crystal  case  theory  remark  result
Ni as an interstitial at the interface of SiO2 on Si(001), model with a dimer  0.42×10¹⁴ per cm²  r2SCAN meta-GGA  another sort of site lies lower; an idealized interface; this method failed its lab check  energy change on moving the impurity from bulk silicon to the interface -0.23 eV; dopant-induced potential step at the SiO₂/Si interface (positive when SiO₂ bands rise relative to Si) -0.01 eV
B in place of Si at the interface of NiSi(001) on Si(001)  1.12×10¹⁴ per cm²  r2SCAN meta-GGA  another sort of site lies lower; the contact is strongly strained; an idealized interface; this method failed its lab check  energy change on moving the impurity from bulk silicon to the interface -0.75 eV; interfacial segregation energy relative to bulk NiSi -1.38 eV; relative solute energy in bulk NiSi (solute in bulk Si taken as zero) 0.63 eV
P_Si at the NiSi(001)/Si(001) interface  0.56×10¹⁴ cm⁻²  r2SCAN meta-GGA  the contact is strongly strained; the reference site may not be converged; an idealized interface; this method failed its lab check  energy change on moving the impurity from bulk silicon to the interface -0.78 eV; interfacial segregation energy relative to bulk NiSi -0.92 eV
Na as an interstitial at the interface of SiO2 on Si(001), graded model  0.42×10¹⁴ per cm²  r2SCAN meta-GGA  an idealized interface; this method failed its lab check  energy change on moving the impurity from bulk silicon to the interface -2.94 eV
substitutional P on the Ge site at the GeO₂/Ge(111) interface  1.79×10¹⁴ cm⁻²  r2SCAN meta-GGA  an idealized interface; this method failed its lab check  energy change on moving the impurity from bulk germanium to the interface -1.25 eV